Simulation summary

Re3MnCa2O16 (Cm, No. 8) by r²SCAN+D3(BJ) → volume of the unit cell (Z = 2) 680.5 Å³, volume per atom 15.47 Å³
Pt4S3Se3Te2 (Pm, No. 6) by DFT-PBEsol → volume of the unit cell 246.2 Å³, number of atoms in the cell 12
MgS (R3m, No. 160) by HSE06+D3 → volume of the unit cell (hexagonal axes) 506.1 Å³, number of atoms in the cell 30
ZrPbTl2Se4 (C2/c, No. 15) by r²SCAN+rVV10 → volume of the unit cell 899.2 Å³, number of atoms in the cell 32, volume per atom 28.10 Å³
CoLi2SiO4 (P1, No. 1) by r²SCAN+U → volume of the unit cell (Z = 2) 163.7 Å³, volume per atom 10.23 Å³
HfSb (P213, No. 198) by DFT-r2SCAN → volume of the unit cell (Z = 4) 176.6 Å³
Cu6Ni2Co3Rh (I4/mmm, No. 139) by DFT-r2SCAN → volume of the unit cell 277.6 Å³, number of formula units Z 2
FeTi4P (I422, No. 97) by DFT-r2SCAN → volume of the unit cell (12 atoms) 177.5 Å³, volume per atom 14.79 Å³
In3AuY3Ge2 (P-62m, No. 189) by DFT-r2SCAN → volume of the unit cell 205.6 Å³, number of atoms in the cell 9
ZnCrTe2 (R-3m, No. 166) by PET-OMat-S (machine-learned potential) (remark: not the ground state) → volume of the unit cell (hexagonal axes, Z = 3) 283.9 Å³
Y2ScCu (P4mm) by DFT-r2SCAN → volume of the unit cell (Z = 1) 100.5 Å³
PbZrScYB3N (P-6m2, No. 187) by DFT-r2SCAN → volume of the unit cell (Z = 2) 226.2 Å³, volume per atom 14.14 Å³
Sc3Al2N5 (C2/m, No. 12) by DFT-r2SCAN → volume of the unit cell 204.2 Å³, number of formula units Z 2
Al2In2PSb3 (Pmm2, No. 25) by DFT (LDA) → volume of the unit cell 228.3 Å³, number of formula units Z 1
ferroelectric LiNbO3 (R3c) by DFT-PBEsol → volume of the unit cell (hexagonal axes, 30 atoms) 315.6 Å³
SrPd2P2 (I4/mmm) by DFT-r2SCAN → volume of the unit cell 176.3 Å³, number of atoms in the cell 10
cubic InAs (F-43m, No. 216) by DFT (LDA) → volume of the unit cell 221.2 Å³, number of formula units Z 4
AlNiTa (P-6m2, No. 187) by MACE-MPA-0 (machine-learned potential) → volume of the unit cell 43.20 Å³, number of atoms in the cell 3
WTeS (P63mc, No. 186) by r²SCAN+D4 → volume of the unit cell 128.9 Å³, number of atoms in the cell 6
AlGaN2 (P3m1, No. 156) by SevenNet-0+D3(BJ) (machine-learned potential) → volume of the unit cell 43.75 Å³, number of atoms in the cell 4
Ga2Pd7Hf (I4/mmm, No. 139) by DFT-r2SCAN → volume of the unit cell (20 atoms) 321.6 Å³
LaThP2 (R-3m) by DFT-PBEsol → volume of the unit cell (hexagonal axes) 305.4 Å³, number of formula units Z 3
CsK3Au2As2 (Pm) by DFT-r2SCAN → volume of the unit cell 253.4 Å³, number of formula units Z 1
PuCuCsS3 (Cmcm, No. 63) by r²SCAN+rVV10 → volume of the unit cell (24 atoms) 619.7 Å³
AlRh2Ti6 (C2/m, No. 12) by DFT-r2SCAN → volume of the unit cell 282.4 Å³, number of formula units Z 2
MnNi5Se8 (F-43m, No. 216) by DFT-r2SCAN → volume of the unit cell 1037 Å³, number of formula units Z 4
AuLa2 (I4/mcm, No. 140) by DFT-r2SCAN → volume of the unit cell 377.5 Å³, number of formula units Z 4
Mo2GeSi3 (P4mm, No. 99) by r²SCAN+SOC → volume of the unit cell 82.64 Å³, number of formula units Z 1
Sb2TeS2 (Pnma) by r²SCAN+rVV10 → volume of the unit cell (20 atoms) 588.6 Å³, volume per atom 29.43 Å³
RuRh2Ag (P4/mmm) by DFT-r2SCAN → volume of the unit cell 58.07 Å³, number of formula units Z 1
In2SnGeGa2Te6 (Amm2) by HISS → volume of the unit cell 686.8 Å³, number of formula units Z 2, volume per atom 28.62 Å³
SiGa (P63/mmc) by PET-OMAD-S (machine-learned potential) → volume of the unit cell (Z = 2) 71.09 Å³